Formula; Space group; Theory; Result
MgZnSiGeO6; R3; r²SCAN; "unit cell volume (hexagonal axes) 279.1 Å³; number of atoms in the cell 30"
monoclinic AlFN; C2/m; DFT-LDA; unit cell volume (12 atoms) 209.2 Å³
monoclinic F2Mg3O12Ta4; P2_1/c; r²SCAN; "volume of the unit cell 481.3 Å³; number of formula units Z 2"
tetragonal calcium iron scandium nitride CaFe2ScN3; P-4m2; r²SCAN; "unit cell volume 92.68 Å³; number of atoms in the cell 7"
Na2TlPO4; I-42m; GGA-PBEsol; cell volume V (16 atoms) 231.0 Å³
cubic lithium hydride LiH; Fm-3m; SevenNet-0 (machine-learned potential); "conventional cell volume 64.33 Å³; number of formula units Z 4; volume per atom 8.042 Å³"
Bi4O2(SO4)S3; P-1; r2SCAN+rVV10; volume of the conventional unit cell (28 atoms) 500.6 Å³
NbVWMo2; P21/m; r²SCAN; "unit cell volume 156.3 Å³; number of formula units Z 2"
orthorhombic rubidium silver gallium fluoride RbAgGaF5; Pmmm; r²SCAN; unit-cell volume (8 atoms) 132.1 Å³
orthorhombic Hf2SSe; Imma; AM05; "volume of the conventional unit cell 290.7 Å³; number of formula units Z 4"
tetragonal barium strontium zirconium oxide BaSrZr2O6; P4/mmm; GGA-PBEsol; "unit cell volume 143.8 Å³; number of formula units Z 1"
orthorhombic ordered Ge0.5Si0.5O2; Cmmm; SevenNet-l3i5 (machine-learned potential); "cell volume V (12 atoms) 105.4 Å³; volume per atom 8.785 Å³"
CaCu5-type YCu5; P6/mmm; r²SCAN; "unit cell volume 87.24 Å³; number of atoms in the cell 6"
monoclinic iridium gallium silicide Ir16GaSi15; Cm; r²SCAN; unit cell volume (Z = 2) 904.3 Å³
hexagonal CFO3Y; P-62m; r2SCAN+D3(BJ)-ATM; cell volume V (18 atoms) 193.4 Å³
orthorhombic Mg2O5Te; Cmcm; r²SCAN; "unit cell volume (32 atoms) 389.6 Å³; volume per atom 12.17 Å³"
rhombohedral La-Co-Pd-Pt compound La6CoPdPt2; R3; r²SCAN; "cell volume V (hexagonal axes) 894.3 Å³; number of formula units Z 3"
tetragonal Sc-Hf-Zr-Co compound Sc4HfZrCo6; I4/mmm; r²SCAN; "volume of the unit cell 378.1 Å³; number of formula units Z 2"
NiTi2Te5; C2/m; r2SCAN+rVV10; unit cell volume (Z = 4) 848.6 Å³
orthorhombic Ni-Rh-Cu compound NiRh2Cu5; Pmmm; SG4; cell volume V (8 atoms) 95.49 Å³
rhombohedral Mg2O8P2Sr; R-3; HSE; "unit-cell volume (hexagonal axes) 445.7 Å³; number of formula units Z 3"
monoclinic O6Se2Ti; P2_1; r2SCAN+rVV10; unit cell volume (18 atoms) 243.0 Å³
tetragonal neodymium nickel silicide NdNi2Si2; I4/mmm; PET-OMat-S (machine-learned potential); "volume of the conventional unit cell 157.6 Å³; number of atoms in the cell 10; volume per atom 15.76 Å³"
trigonal Ta-Nb-Mo compound TaNbMo; P3m1; optB88-vdW; "unit cell volume (3 atoms) 51.92 Å³; volume per atom 17.31 Å³"